Computed values

With PBE+D3, we obtain for InGaSbAs in P3m1 a cell volume (4 atoms) of 118.6 Å³.
With PET-OMat-S (machine-learned potential), we obtain for Au3PdIn in P3m1 a cell volume (Z = 1) of 101.6 Å³.
With DFT (r2SCAN), we obtain for Mn₄GeS₈ in F222 a cell volume (Z = 4) of 1049 Å³ and a volume per atom of 20.18 Å³.
With r2SCAN+rVV10, we obtain for CaMnC in P4/nmm a cell volume (Z = 2) of 97.08 Å³ and a volume per atom of 16.18 Å³.
With r2SCAN+U, we obtain for V2O3F3 in P1 a cell volume of 300.2 Å³ and a number of formula units Z of 3.
Calculations on Cu₃SbSe₄ in I-42m with DFT-PBEsol yield a cell volume of 354.1 Å³ and a number of atoms in the cell of 16.
With r2SCAN+U, we obtain for La2CuFeO6 in P21/c a cell volume (20 atoms) of 237.2 Å³.
Calculations on rutile TaO2 in P42/mnm with DFT (r2SCAN) (remark: doubtful) yield a cell volume of 70.25 Å³ and a number of formula units Z of 2.
Calculations on Ba₂BiTaO₆ in C2/m with DFT (r2SCAN) yield a cell volume of 315.4 Å³ and a number of formula units Z of 2.
Calculations on Li₂TlAsS₄ in I-42m with hybrid DFT (HSE06) yield a cell volume of 366.0 Å³, a number of atoms in the cell of 16 and a volume per atom of 22.87 Å³.
With PET-MAD-S 1.6 (machine-learned potential), we obtain for CdHgSeTe in P3m1 a cell volume of 387.2 Å³ and a number of formula units Z of 3.
With PET-OMAD-S (machine-learned potential), we obtain for Cs₂CaZn₂S₄ in C2/m a cell volume of 459.9 Å³ and a number of atoms in the cell of 18.
Calculations on BaSnO2S in P4/mmm with DFT-PBEsol yield a cell volume (5 atoms) of 89.23 Å³.
Calculations on Sr₂Ir₂Sn in C2/c with DFT (r2SCAN) yield a cell volume of 495.8 Å³ and a number of atoms in the cell of 20.
Calculations on ZnPtV₂O₈ in C2/m with r2SCAN+U yield a cell volume of 293.3 Å³ and a number of formula units Z of 2.
With SevenNet-0 (machine-learned potential), we obtain for MnCoAs₄ in P2/m a cell volume (Z = 1) of 94.20 Å³ and a volume per atom of 15.70 Å³.